First-principles data

WVIr2 in P4/mmm by PET-OMat-S (machine-learned potential) => cell volume (4 atoms) 58.30 Å³
spinel Sc2CdSe4 by PET-MAD-S 1.6 (machine-learned potential) => cell volume (Z = 8) 1433 Å³, volume per atom 25.60 Å³
Ba2HOCl in Cmme by r2SCAN+rVV10 => cell volume 486.8 Å³, number of atoms in the cell 20, volume per atom 24.34 Å³
ordered Hg0.5Zn0.5S0.75Se0.25 in P3m1 by r2SCAN meta-GGA => cell volume (8 atoms) 187.4 Å³
B3PAsSb in Cm by r2SCAN meta-GGA => cell volume (Z = 2) 171.4 Å³, volume per atom 14.28 Å³
AlRhS3 in R3c by r2SCAN meta-GGA => cell volume (hexagonal axes, Z = 6) 503.4 Å³
InMoN2 in C2/m by r2SCAN+rVV10 => cell volume 1195 Å³, number of atoms in the cell 96, volume per atom 12.45 Å³
Li2VF6 in P-31m by r2SCAN meta-GGA => cell volume (9 atoms) 88.12 Å³
Mg2GeO4 in Imma by SevenNet-l3i5 (machine-learned potential) => cell volume 596.0 Å³, number of atoms in the cell 56
Ca2Pt2GaSn3 in Cm by PET-MAD-S 1.6 (machine-learned potential) => cell volume 353.4 Å³, number of formula units Z 2, volume per atom 22.09 Å³
MgZrPdHg in F-43m by MS-B86bl => cell volume (16 atoms) 302.6 Å³
Y8Bi5Sn3Te24 in Cm by r2SCAN+rVV10 => cell volume 2741 Å³, number of atoms in the cell 80
FeCo5Ga6 in Immm by MACE-MPA-0 (machine-learned potential) => cell volume (Z = 2) 287.7 Å³
ordered AlP0.5Sb0.5 in P3m1 by HSE06 hybrid DFT => cell volume (4 atoms) 98.48 Å³, volume per atom 24.62 Å³
Sr2ZrTiO6 in P4/mmm by PET-OMat-S (machine-learned potential) => cell volume 133.9 Å³, number of formula units Z 1
Ge2SSe3 in C2 by r2SCAN meta-GGA => cell volume 326.9 Å³, number of formula units Z 2
Zr5W2 in R-3m by r2SCAN meta-GGA => cell volume (hexagonal axes, 21 atoms) 434.9 Å³, volume per atom 20.71 Å³
KHCl2 in C2/m by r2SCAN meta-GGA => cell volume (8 atoms) 245.8 Å³
Nb4AlC3 in P63/mmc by DFT-LDA => cell volume 200.2 Å³, number of atoms in the cell 16
Ag5Cu3 in I4mm by HSE03 => cell volume (16 atoms) 250.6 Å³, volume per atom 15.66 Å³
Ti2CrIr2NiIn2 in P-4m2 by DFT (PBEsol) => cell volume (Z = 1) 119.6 Å³
Hf3TaC4 in P4/mmm by PET-OMAD-S (machine-learned potential) => cell volume 94.87 Å³, number of atoms in the cell 8
LaScGa2 in P4/mmm by r2SCAN meta-GGA => cell volume 89.82 Å³, number of formula units Z 1
GeS in P63mc by rev-vdW-DF2 => cell volume 101.0 Å³, number of atoms in the cell 4